Simulation summary

Ni2B6O11 (C2) was studied in r2SCAN+U, where its cell volume V (76 atoms) equals 605.0 Å³ and its volume per atom equals 7.960 Å³.
MgAl2SnAs4 (#121) was studied in HSEsol, where its volume of the conventional unit cell equals 393.6 Å³ and its number of formula units Z equals 2.
Within r²SCAN, W3TiN4 (P3m1) is found to have a unit cell volume of 94.64 Å³ and a number of formula units Z of 1.
Within MACE-MPA-0 (machine-learned potential), Pb2SeTe (R-3m) is found to have a conventional cell volume (hexagonal axes) of 393.2 Å³ and a number of formula units Z of 3.
Within optB86b-vdW, Mg5Sb2Te2 (R-3m) is found to have a cell volume (hexagonal axes) of 710.4 Å³ and a number of formula units Z of 3.
ScSbSe2Te (#160) was studied in LDA, where its unit cell volume (hexagonal axes, 15 atoms) equals 389.7 Å³ and its volume per atom equals 25.98 Å³.
YZn2Ga (#63) was studied in r²SCAN, where its unit cell volume equals 290.5 Å³ and its number of formula units Z equals 4.
LaNiSb2 (#129) was studied in r2SCAN+rVV10, where its cell volume (8 atoms) equals 194.2 Å³.
cinnabar mercury telluride was studied in rSCAN, where its volume of the unit cell (Z = 3) equals 195.7 Å³.
Within rVV10, ordered Si0.5Ge0.5S2 (#4) is found to have a unit-cell volume (12 atoms) of 286.6 Å³ and a volume per atom of 23.88 Å³.
Within PBEsol, Pt5B4 (P63/mmc) is found to have a unit cell volume of 207.0 Å³ and a number of formula units Z of 2.
Within PBEsol, GaAlSSe2 (#9) is found to have a unit cell volume (Z = 4) of 470.5 Å³ and a volume per atom of 23.52 Å³.
Rh2CoSi (#139) was studied in PET-OMat-S (machine-learned potential), where its cell volume equals 101.7 Å³ and its number of formula units Z equals 2.
Within PET-MAD-S 1.6 (machine-learned potential), Ta8Pt (Fmmm) is found to have a volume of the unit cell of 633.7 Å³ and a number of atoms in the cell of 36.
Within PBEsol, Ba16Hf7RuO32 (#123) is found to have a cell volume of 907.8 Å³, a number of formula units Z of 1 and a volume per atom of 16.21 Å³.
Sn3Se4 (Pbam) was studied in PBE, where its cell volume (Z = 2) equals 422.9 Å³.
Fe14CoGe (#65) was studied in r²SCAN, where its volume of the unit cell equals 377.3 Å³ and its number of formula units Z equals 2.
Within rev-vdW-DF2, MgSnO2 (P4mm) is found to have a volume of the conventional unit cell of 262.0 Å³, a number of formula units Z of 4 and a volume per atom of 16.37 Å³.
Bi3SbO2S4 (#8) was studied in SevenNet-0 (machine-learned potential), where its cell volume equals 479.6 Å³ and its number of atoms in the cell equals 20.
GaBiCl6 (P312) was studied in r2SCAN+D3(BJ), where its unit-cell volume (Z = 1) equals 222.2 Å³.
rhombohedral sodium azide was studied in SevenNet-l3i5 (machine-learned potential), where its cell volume V (hexagonal axes, 12 atoms) equals 182.2 Å³.
LaPd3Ni2 (#191) was studied in r²SCAN, where its unit cell volume equals 100.3 Å³ and its number of atoms in the cell equals 6.
Within r²SCAN, La2NiPtO6 (P21/c) is found to have a unit cell volume of 248.6 Å³ and a number of atoms in the cell of 20.
scheelite-type barium molybdate was studied in PET-OMAD-S (machine-learned potential), where its volume of the unit cell (24 atoms) equals 394.8 Å³.
Ge3Si (P3m1) was studied in PBE, where its conventional cell volume equals 274.4 Å³ and its number of formula units Z equals 3.
ordered Mg0.5Cd0.5Cu (#225) was studied in LDA, where its cell volume (16 atoms) equals 232.4 Å³.
NaRuO2 (#58) was studied in r²SCAN, where its unit cell volume equals 79.12 Å³ and its number of formula units Z equals 2.
Within r²SCAN, Si2C2H3Cl5 (#2) is found to have a volume of the conventional unit cell of 485.0 Å³, a number of atoms in the cell of 24 and a volume per atom of 20.21 Å³.
ScMn2Sn2 (#139) was studied in PBEsol (remark: not the ground state), where its unit cell volume equals 187.1 Å³ and its number of formula units Z equals 2.
thallium(III) fluoride (#167) was studied in MACE-MPA-0 (machine-learned potential), where its unit-cell volume (hexagonal axes, Z = 6) equals 420.4 Å³.
GaAl2BN4 (P3m1) was studied in PET-OMAD-S (machine-learned potential), where its volume of the conventional unit cell equals 76.72 Å³ and its number of atoms in the cell equals 8.
Within r²SCAN, Cs4Cu4S5 (#65) is found to have a unit-cell volume of 699.9 Å³, a number of formula units Z of 2 and a volume per atom of 26.92 Å³.